First-principles data

We ran PET-OMat-S (machine-learned potential) on Co5Ni2Rh (space group Pmmn) and found that its volume of the unit cell is 180.8 Å³ and its number of formula units Z is 2.
When AuInLa2 (space group P4/mmm) is calculated with DFT (r2SCAN), the conventional cell volume (4 atoms) is 115.4 Å³.
We ran SevenNet-l3i5+D3(BJ) (machine-learned potential) on C4Cl3CoGeO4 (space group R3) and found that its unit cell volume (hexagonal axes, 39 atoms) is 738.9 Å³ and its volume per atom is 18.95 Å³.
When V2Mn2Fe (space group P4/nmm) is calculated with DFT (r2SCAN), the cell volume is 134.6 Å³ and the number of formula units Z is 2.
We ran r2SCAN+U on Gd7O26Ti8 (space group P1) and found that its cell volume is 534.6 Å³ and its number of formula units Z is 1.
We ran HISS on Al4GeLa2SiZn2 (space group Amm2) and found that its conventional cell volume is 392.3 Å³ and its number of formula units Z is 2.
We ran DFT (PBE) on Ba2O9PbSn3 (space group P4/mmm) and found that its cell volume V (Z = 1) is 216.2 Å³.
When NiRu2W (space group P4/mmm) is calculated with PET-OMat-S (machine-learned potential), the conventional cell volume is 54.28 Å³ and the number of formula units Z is 1.
When Ba3Ho2P4S16 (space group Pbcn) is calculated with DFT-LDA, the unit cell volume (100 atoms) is 2300 Å³.
We ran rev-vdW-DF2 on SSeZr (space group C2/m) and found that its conventional cell volume (12 atoms) is 289.3 Å³.
When MoIrGeSi (space group P4mm) is calculated with PET-OMat-S (machine-learned potential), the cell volume is 57.24 Å³ and the number of atoms in the cell is 4.
When rhombohedral CsGeCl3 (space group R3m) is calculated with revPBE (remark: it relaxed far from the starting structure), the cell volume V (hexagonal axes, 15 atoms) is 646.4 Å³.